r²SCAN+U run on La2CdCoO6 (R-3) finished: mean Bader basin volume V_Bader of La = 18.0 Å3, mean Bader basin volume V_Bader of Cd = 12.7 Å3, mean Bader basin volume V_Bader of Co = 6.6 Å3, mean Bader basin volume V_Bader of O = 11.9 Å3
DFT-r2SCAN run on SnTi9O20 (C2/m, no. 12) finished: mean Bader basin volume V_Bader of Ti = 6.9 Å3, mean Bader basin volume V_Bader of Sn = 9.6 Å3, mean Bader basin volume V_Bader of O = 12.3 Å3
r²SCAN+rVV10 run on C3H3KN10O2 (P-1) finished: mean Bader basin volume V_Bader of K = 19.6 Å3, mean Bader basin volume V_Bader of C = 6.4 Å3, mean Bader basin volume V_Bader of O = 17.0 Å3, mean Bader basin volume V_Bader of N = 12.9 Å3, mean Bader basin volume V_Bader of H = 2.1 Å3
r²SCAN+rVV10 run on KCrSnTe3 (P21/m) finished: mean Bader basin volume V_Bader of K = 22.8 Å3, mean Bader basin volume V_Bader of Cr = 12.7 Å3, mean Bader basin volume V_Bader of Sn = 30.2 Å3, mean Bader basin volume V_Bader of Te = 42.6 Å3
DFT-r2SCAN run on IrRh2HfB (P4/mmm, no. 123) finished: mean Bader basin volume V_Bader of Hf = 12.7 Å3, mean Bader basin volume V_Bader of Rh = 16.2 Å3, mean Bader basin volume V_Bader of Ir = 18.7 Å3, mean Bader basin volume V_Bader of B = 5.7 Å3
DFT-r2SCAN run on Zn2InGa2 (I4/mmm) finished: mean Bader basin volume V_Bader of Zn = 16.6 Å3, mean Bader basin volume V_Bader of In = 23.2 Å3, mean Bader basin volume V_Bader of Ga = 18.0 Å3
r²SCAN+rVV10 run on CsNaZnI4 (P21/m) finished: mean Bader basin volume V_Bader of Cs = 40.6 Å3, mean Bader basin volume V_Bader of Na = 11.2 Å3, mean Bader basin volume V_Bader of Zn = 14.9 Å3, mean Bader basin volume V_Bader of I = 53.2 Å3
r²SCAN+rVV10 run on C14H14S2 (P21/c) finished: mean Bader basin volume V_Bader of C = 10.9 Å3, mean Bader basin volume V_Bader of H = 6.2 Å3, mean Bader basin volume V_Bader of S = 25.0 Å3
DFT-r2SCAN run on Sn2Ti5P2 (Cmce, no. 64) finished: mean Bader basin volume V_Bader of Ti = 11.2 Å3, mean Bader basin volume V_Bader of Sn = 29.3 Å3, mean Bader basin volume V_Bader of P = 19.8 Å3
DFT-r2SCAN run on Zn2Ru2LaC (P4/mmm, no. 123) finished: mean Bader basin volume V_Bader of La = 21.0 Å3, mean Bader basin volume V_Bader of Ru = 16.7 Å3, mean Bader basin volume V_Bader of Zn = 15.3 Å3, mean Bader basin volume V_Bader of C = 9.9 Å3
DFT-r2SCAN run on In2CrV3C2 (P3m1, no. 156) finished: mean Bader basin volume V_Bader of V = 10.1 Å3, mean Bader basin volume V_Bader of Cr = 10.3 Å3, mean Bader basin volume V_Bader of In = 22.1 Å3, mean Bader basin volume V_Bader of C = 11.2 Å3
DFT-r2SCAN run on AgIrO4 (P-1) finished: mean Bader basin volume V_Bader of Ag = 14.7 Å3, mean Bader basin volume V_Bader of Ir = 10.9 Å3, mean Bader basin volume V_Bader of O = 12.0 Å3
DFT-r2SCAN run on Zn2Zr6Hf (P-1, no. 2) finished: mean Bader basin volume V_Bader of Hf = 22.8 Å3, mean Bader basin volume V_Bader of Zr = 20.3 Å3, mean Bader basin volume V_Bader of Zn = 21.6 Å3
DFT-r2SCAN run on AuAsSe (P1, no. 1) finished: mean Bader basin volume V_Bader of Au = 23.5 Å3, mean Bader basin volume V_Bader of As = 20.9 Å3, mean Bader basin volume V_Bader of Se = 23.5 Å3
DFT-r2SCAN run on Zn5Ga2Al12 (Immm) finished: mean Bader basin volume V_Bader of Zn = 16.8 Å3, mean Bader basin volume V_Bader of Ga = 22.2 Å3, mean Bader basin volume V_Bader of Al = 15.0 Å3
DFT-r2SCAN run on SrB12H12 (P31c) finished: mean Bader basin volume V_Bader of Sr = 18.3 Å3, mean Bader basin volume V_Bader of B = 6.6 Å3, mean Bader basin volume V_Bader of H = 10.7 Å3
DFT-r2SCAN run on BiLaO3 (C2/c, no. 15) finished: mean Bader basin volume V_Bader of La = 20.0 Å3, mean Bader basin volume V_Bader of Bi = 25.2 Å3, mean Bader basin volume V_Bader of O = 17.0 Å3
DFT-r2SCAN run on La2Pd4Pt2Si (I4/mmm) finished: mean Bader basin volume V_Bader of La = 19.3 Å3, mean Bader basin volume V_Bader of Pd = 19.1 Å3, mean Bader basin volume V_Bader of Pt = 22.6 Å3, mean Bader basin volume V_Bader of Si = 9.8 Å3
DFT-r2SCAN run on RuB (I41md, no. 109) finished: mean Bader basin volume V_Bader of Ru = 13.2 Å3, mean Bader basin volume V_Bader of B = 7.1 Å3
DFT-r2SCAN run on BiIn3Pd4Sr2 (P-4m2, no. 115) finished: mean Bader basin volume V_Bader of Sr = 20.3 Å3, mean Bader basin volume V_Bader of Pd = 25.4 Å3, mean Bader basin volume V_Bader of In = 23.0 Å3, mean Bader basin volume V_Bader of Bi = 29.0 Å3
DFT-r2SCAN run on RuGa2BiO8 (Cmmm, no. 65) finished: mean Bader basin volume V_Bader of Bi = 12.7 Å3, mean Bader basin volume V_Bader of Ga = 7.2 Å3, mean Bader basin volume V_Bader of Ru = 9.8 Å3, mean Bader basin volume V_Bader of O = 11.9 Å3
r²SCAN+rVV10 run on ordered Rb0.25K0.5Li0.25I (Cmcm, no. 63) finished: mean Bader basin volume V_Bader of Rb = 32.4 Å3, mean Bader basin volume V_Bader of K = 22.2 Å3, mean Bader basin volume V_Bader of Li = 4.2 Å3, mean Bader basin volume V_Bader of I = 62.6 Å3
DFT-r2SCAN run on PtTaTi2N (P4/mmm, no. 123) finished: mean Bader basin volume V_Bader of Ti = 9.6 Å3, mean Bader basin volume V_Bader of Ta = 13.9 Å3, mean Bader basin volume V_Bader of Pt = 26.6 Å3, mean Bader basin volume V_Bader of N = 10.2 Å3
r²SCAN+rVV10 run on C30H16Cl2CuN4O4 (P-1, no. 2) finished: mean Bader basin volume V_Bader of N = 11.8 Å3, mean Bader basin volume V_Bader of H = 6.2 Å3, mean Bader basin volume V_Bader of Cu = 11.0 Å3, mean Bader basin volume V_Bader of C = 9.4 Å3, mean Bader basin volume V_Bader of O = 17.8 Å3, mean Bader basin volume V_Bader of Cl = 31.9 Å3
DFT-r2SCAN run on Y2OSe2 (Pnma) finished: mean Bader basin volume V_Bader of Y = 14.4 Å3, mean Bader basin volume V_Bader of O = 13.3 Å3, mean Bader basin volume V_Bader of Se = 34.0 Å3
DFT-r2SCAN run on Cu4NiSi2S7 (P1) finished: mean Bader basin volume V_Bader of Cu = 13.3 Å3, mean Bader basin volume V_Bader of Ni = 12.9 Å3, mean Bader basin volume V_Bader of Si = 6.2 Å3, mean Bader basin volume V_Bader of S = 23.5 Å3
DFT-r2SCAN run on Ga4Ni2LaCa (Amm2, no. 38) finished: mean Bader basin volume V_Bader of Ca = 14.3 Å3, mean Bader basin volume V_Bader of La = 22.8 Å3, mean Bader basin volume V_Bader of Ni = 16.5 Å3, mean Bader basin volume V_Bader of Ga = 20.0 Å3
r²SCAN+rVV10 run on CuRb3Cs2Sb2 (R-3m, no. 166) finished: mean Bader basin volume V_Bader of Cs = 39.8 Å3, mean Bader basin volume V_Bader of Rb = 31.7 Å3, mean Bader basin volume V_Bader of Cu = 24.6 Å3, mean Bader basin volume V_Bader of Sb = 61.3 Å3
r²SCAN+rVV10 run on C22H26Cd2N8O18 (P-1) finished: mean Bader basin volume V_Bader of Cd = 15.1 Å3, mean Bader basin volume V_Bader of C = 8.6 Å3, mean Bader basin volume V_Bader of O = 17.3 Å3, mean Bader basin volume V_Bader of N = 11.3 Å3, mean Bader basin volume V_Bader of H = 4.0 Å3
DFT-r2SCAN run on MnPt2Cu (P4/mmm) finished: mean Bader basin volume V_Bader of Mn = 9.8 Å3, mean Bader basin volume V_Bader of Pt = 18.0 Å3, mean Bader basin volume V_Bader of Cu = 10.7 Å3
r²SCAN+rVV10 run on InKRb2Cl6 (P21/c, no. 14) finished: mean Bader basin volume V_Bader of Rb = 28.7 Å3, mean Bader basin volume V_Bader of K = 20.1 Å3, mean Bader basin volume V_Bader of In = 13.4 Å3, mean Bader basin volume V_Bader of Cl = 34.9 Å3
r²SCAN+U run on Fe2PdP4O14 (P21/c, no. 14) finished: mean Bader basin volume V_Bader of Fe = 7.5 Å3, mean Bader basin volume V_Bader of Pd = 20.0 Å3, mean Bader basin volume V_Bader of P = 2.8 Å3, mean Bader basin volume V_Bader of O = 15.7 Å3